Within r2SCAN meta-GGA, Cd₃GeS₃Te [Amm2, no. 38] (ε_biax = -4.5% in the (001) plane, all other strains zero) is found to have a reciprocal of the direction-averaged inverse hole effective mass of 0.488 mₑ and a half-trace of the in-plane stress tensor (compression negative) of -5.695 GPa.